Formula  Space group  System  Theory  Remark  Result
ordered BiSbS1.5Se1.5  Pmc21  atomically thin sheet, 1L  r2SCAN+D3(BJ)+SOC  doubtful: this method may have relaxed the cell to another structure than the given one  theoretical smallest direct gap 1.146 eV
Li7Mn5O12  P-1  -  r2SCAN+U  -  largest spin moment within a sphere 3.29 μB
ordered TiNiCuGa0.5Al0.5  P-4m2  -  r2SCAN  -  absorption of a small sphere in water (400 to 700 nm) 12 μm²/μm³; absorption of a small sphere in water (700 to 1350 nm) 6.0 μm²/μm³
rubidium tin bromide Rb3Sn4Br12  Im-3  -  r2SCAN+rVV10  -  mean Bader charge (Rb) 0.88 e; mean Bader charge (Sn) 1.26 e; mean Bader charge (Br) -0.64 e
Co2Ni3Ir  C2/m  -  r2SCAN  -  theoretical band gap with spin-orbit coupling 0.00 eV
VNi9Sn2  P4/mmm  -  r2SCAN  -  volume 12 Å³/atom
Bi2SbSe3  P-3m1  -  r2SCAN+rVV10  -  interband ε2 (0.5 eV) 9.4; interband ε2 (0.75 eV) 7.1; interband ε2 (1 eV) 9.0; interband ε2 (1.25 eV) 8.8; interband ε2 (1.5 eV) 9.9; interband ε2 (2 eV) 14
lithium iridium hydride Li3Ir2H9  P63/mmc  -  r2SCAN  -  energy above hull 31 meV/atom; cohesive energy 3.21 eV/atom; density 5.71 g/cm³; formation energy with spin-orbit coupling -0.349 eV/atom
SrCo(PO4)2  R-3  -  HSE06  -  theoretical band gap 2.4 eV
olivine-type MgAl2S4  -  missing Al atom (v_Al), 4a site at (0, 0, 0)  r2SCAN with HSE06 band edges  -  emission width at 300 K (electron capture at charge -2) 0.42 eV
rubidium cadmium neptunium oxide Rb2CdNpO6  Fm-3m  -  r2SCAN  -  unscreened plasma energy of free electrons 1.86 eV; lowest plasmon 1.10 eV; width of clear window above plasmon 1.21 eV; sunlight absorbed by an opaque piece 78 %; daylight through a 10 nm film 84 %; mean interband ε2 from 800 to 2500 nm 2.5
barium indium oxide Ba5In5O12  P-1  -  r2SCAN  -  volume 17 Å³/atom